Simulation summary

1. YCaKSe3 (P21/m): r2SCAN+rVV10 net magnetization 0.00 μ_B/atom
2. LaGeSi (P63/mmc): r2SCAN meta-GGA net magnetization 0.00 μ_B/atom
3. MgGa2S4 (P-3m1): r2SCAN+rVV10 net magnetization 0.00 μ_B/atom
4. Pt3Ba2KSb3 (P63/mcm): r2SCAN+rVV10 net magnetization 0.00 μ_B/atom